Cs2KScBr6 [Fm-3m, #225]
functional: r2SCAN+rVV10 shifted to the HSE06 gap
direct absorption edge (α = 10 μm⁻¹): 5.06 eV
α_dir(589 nm): 0.00 per μm
theoretical maximum power conversion efficiency of a 0.5 μm thick solar cell from direct absorption: 0.0 %

CaMo2O4 [Fd-3m, #227]
functional: r2SCAN+U shifted to the HSE06 gap
direct absorption edge (α = 10 μm⁻¹): 4.04 eV
α_dir(589 nm): 0.00 per μm
theoretical maximum power conversion efficiency of a 0.5 μm thick solar cell from direct absorption: 1.6 %